A tin-on-gallium substitution (Sn_Ga) in GaCa5Ge2 (I4/mcm) (1 in 4) was studied in DFT (LDA) (remark: doubtful: it includes the strain energy of another functional's geometry), where its energy of substitution equals -1.20 eV.
A zirconium-on-hafnium substitution (Zr_Hf) (15-fold site) in Hf3Se (Cmcm) (1 in 18) was studied in MACE-MPA-0 (machine-learned potential), where its energy of substitution equals -0.19 eV.
Within r2SCAN+SOC, an yttrium-on-silver substitution (Y_Ag) in AgTi2 (I4/mmm) (1 in 9) is found to have an energy of substitution of 1.40 eV.
Mg substituting for Mo (10-fold site) in MoAl4 (Cm) (1 in 6) was studied in MS-B86bl (remark: doubtful: it includes the strain energy of another functional's geometry), where its energy of substitution equals 2.13 eV.